Calculated properties

Calculations on AgSb2F12 in P-1 (+0.8% biaxial strain in the (001) plane) with r2SCAN+D3(BJ) (remark: doubtful: the average over energy may be far from the value at the Fermi level itself, and can even change the other way) yield a DOS within ~0.4 eV of EF of 0.209 states/eV per atom.
Calculations on Cr substituting for In in PtIn2 in Fm-3m (1 in 16) with BLYP (remark: doubtful: a missing or small moment may come from starting with too little spin, or none) yield a DOS within ~0.4 eV of EF of 0.561 states/eV per atom.